HSE06 predicts that 2H-molybdenum diselenide has a calculated smallest direct gap of 1.82 eV and a calculated band gap including spin-orbit coupling of 1.38 eV. Experimentally, it has a smallest direct gap of 1.57 eV (300 K, A exciton transition energy, exciton binding not added) and a band gap of 1.09 eV (indirect). r2SCAN gives ordered La3Zn0.5Cd1.5 in Amm2, no. 38 a Cd–neighbour distance averaged over the 8 closest atoms of 3.366 Å. HSE06 predicts that the point defect V_O in non-crystalline Zn20Sn20O60 (mean over sites) (remark: this method missed its lab check; a learned potential made the glass; only 1 of 6 sites gave a value) has an Et − EV, vertical transition -1 → 0 of 2.26 eV, a vertical charge transition level below the CBM, charge -1 to 0 of 0.40 eV, an Et − EV, vertical transition -1 → -2 of 3.74 eV and a vertical charge transition level below the CBM, charge -1 to -2 of -1.08 eV. r²SCAN+U predicts that Ti5NbO12 in C2/m, no. 12 has a 3d orbital population per Ti atom (occupied states) of 1.9, an occupied Ti 3d band centre relative to EF of -5.92 eV, a 4d orbital population per Nb atom (occupied states) of 2.5, an occupied Nb 4d band centre relative to EF of -6.68 eV, a 2p orbital population per O atom (occupied states) of 4.9 and an occupied O 2p band centre relative to EF of -5.37 eV.